DFT results

Calculations on Na2S2O5 (space group P21/c) with r2SCAN shifted to the HSE06 gap yield a static index of refraction (electronic only) of 1.64, an electronic contribution to the dielectric constant of 2.70, a RI at 589 nm of 1.67, a long-wavelength refractive-index anisotropy of 0.178, a Δn(589 nm) of 0.216 and an Abbe no. of 30. Calculations on Rb7O2BrCl2 (space group Imm2) with r2SCAN+rVV10 shifted to the HSE06 gap yield a static index of refraction (electronic only) of 1.63, an electronic contribution to the dielectric constant of 2.64, a RI at 589 nm of 1.71, a long-wavelength refractive-index anisotropy of 0.019, a Δn(589 nm) of 0.035 and a direct absorption onset at α = 1 μm⁻¹ of 2.30 eV. With r2SCAN+rVV10 shifted to the HSE06 gap, we obtain for C12H8BrF3N2O3 (space group P-1) a static index of refraction (electronic only) of 1.84, an electronic contribution to the dielectric constant of 3.40, a RI at 589 nm of 1.97, a long-wavelength refractive-index anisotropy of 0.518, a Δn(589 nm) of 0.738 and a direct absorption onset at α = 1 μm⁻¹ of 3.06 eV. Calculations on CaCuNpSe3 (space group Cmcm) with r2SCAN shifted to the HSE06 gap yield a static index of refraction (electronic only) of 2.70, an electronic contribution to the dielectric constant of 7.31, a RI at 589 nm of 2.94, a long-wavelength refractive-index anisotropy of 0.229, a Δn(589 nm) of 0.231 and a direct absorption onset at α = 1 μm⁻¹ of 1.48 eV. With r2SCAN+U+rVV10 shifted to the HSE06 gap, we obtain for CsKCo2Cl8 (space group P-1) a static index of refraction (electronic only) of 1.79, an electronic contribution to the dielectric constant of 3.20, a RI at 589 nm of 1.91, a long-wavelength refractive-index anisotropy of 0.010, a Δn(589 nm) of 0.036 and a direct absorption onset at α = 1 μm⁻¹ of 2.59 eV. Calculations on K3TbDy2O6 (space group C2/m) with r2SCAN shifted to the HSE06 gap yield a static index of refraction (electronic only) of 1.81, an electronic contribution to the dielectric constant of 3.27, a RI at 589 nm of 1.84, a long-wavelength refractive-index anisotropy of 0.074, a Δn(589 nm) of 0.079 and an Abbe no. of 42. With r2SCAN+rVV10 shifted to the HSE06 gap, we obtain for Cs2Ca3Br8 (space group C2/m) a static index of refraction (electronic only) of 1.66, an electronic contribution to the dielectric constant of 2.76, a RI at 589 nm of 1.69, a long-wavelength refractive-index anisotropy of 0.006, a Δn(589 nm) of 0.006 and an Abbe no. of 36. With r2SCAN+rVV10 shifted to the HSE06 gap, we obtain for TlYSe2 (space group R-3m) a static index of refraction (electronic only) of 2.73, an electronic contribution to the dielectric constant of 7.45, a RI at 589 nm of 2.99, a long-wavelength refractive-index anisotropy of 0.106, a Δn(589 nm) of 0.140 and a direct absorption onset at α = 1 μm⁻¹ of 2.86 eV.